PtAlO4 (No. 109) by r2SCAN -> formation enthalpy -1.68 eV per atom
LaMn2As2 (I4/mmm) by r2SCAN -> formation enthalpy -0.94 eV per atom
SrSnN2O8 (No. 12) by PBEsol -> formation enthalpy -0.97 eV per atom
MgCuIn (No. 107) by PBEsol -> formation enthalpy 0.00 eV per atom
Ba4Au3Sn (Pmm2) by r2SCAN -> formation enthalpy -0.75 eV per atom
A15 Ti3Ir by HSE06 -> formation enthalpy -0.63 eV per atom
KLiWO4 (No. 9) by r2SCAN -> formation enthalpy -2.40 eV per atom
Mg2MnO4 (No. 65) by r2SCAN+U -> formation enthalpy -2.59 eV per atom
Hf2Zr2C (No. 164) by rMS-RPBEl -> formation enthalpy -0.42 eV per atom
In4B3P6Sb (No. 160) by PBEsol -> formation enthalpy 0.15 eV per atom
Hf3Fe2In (No. 123) by mBEEF (remark: doubtful: it includes the strain energy of another functional's geometry) -> formation enthalpy -0.29 eV per atom
TiTaMn (No. 107) by LDA (remark: doubtful: it includes the strain energy of another functional's geometry) -> formation enthalpy -0.17 eV per atom
CeRu2P2 (No. 139) by r2SCAN -> formation enthalpy -1.11 eV per atom
MgBeH4 (No. 141) by r2SCAN -> formation enthalpy -0.17 eV per atom
RaTeO3 (P21/m) by r2SCAN -> formation enthalpy -2.05 eV per atom
Ba3Ir(CN)3 (No. 176) by r2SCAN -> formation enthalpy -0.78 eV per atom